Simulation summary

1. rhombohedral LiRuF6 in #148: DFT (PBEsol) net magnetization 0.38 μB per atom
2. rhombohedral Ga4AlAsP4 in #160: DFT (PBEsol) (remark: without LO-TO splitting) highest optical phonon frequency at Γ 445 cm^-1
3. triclinic K2UCl4F2 in #2: r2SCAN+U net magnetization 0.22 μB per atom
4. monoclinic Rb3LaF6 in #12: DFT (r2SCAN) La–F nearest-neighbor distance 2.33 Å, Rb–F nearest-neighbor distance 2.74 Å
5. orthorhombic LaIn2Br5 in #62: DFT (r2SCAN) bulk modulus 19 GPa
6. ScNiSb(110)/SiB3(010) heterointerface: r2SCAN+rVV10 with HSE06 band edges valence-band edge of ScNiSb above that of SiB3 1.30 eV, conduction-band edge of ScNiSb above that of SiB3 -0.53 eV
7. orthorhombic YZrCu in #63: DFT (r2SCAN) D(E_F) 0.68 per eV per atom
8. monoclinic AgBi5Nb4O18 in #8: the study of doping limits (r2SCAN, against HSE06's band edges) n-type Fermi-level pinning position below the conduction band edge 2.03 eV, p-type doping limit above the VBM 1.58 eV
9. triclinic C12H13O9Rb in #2: r2SCAN + spin-orbit coupling spin-splitting energy ΔE (VB) 0.00 meV, valence-band spin-splitting strength α_v 0.00 eV Å, conduction-electron spin splitting 0.00 meV, conduction-band spin-splitting coefficient α 0.00 eV Å
10. orthorhombic Cu2SnTe3 in #44, +0.5% equibiaxial strain in (010): DFT (r2SCAN) calculated E_g 0.00 eV
11. glassy Si0.69La0.21Al0.1O0.738N0.738: r2SCAN+rVV10 (remark: a learned potential made the glass; this method failed its lab check; its conductivities tend to be low) thermal conductivity at 600 K from Allen-Feldman theory 1.07 W m-1 K-1
12. trigonal Fe3Co4Ge2 in #164: DFT (r2SCAN) imaginary part of the interband dielectric function at 0.5 eV 30, imaginary part of the interband dielectric function at 0.75 eV 27, imaginary part of the interband dielectric function at 1 eV 20, imaginary part of the interband dielectric function at 1.25 eV 12, imaginary part of the interband dielectric function at 1.5 eV 14, imaginary part of the interband dielectric function at 2 eV 23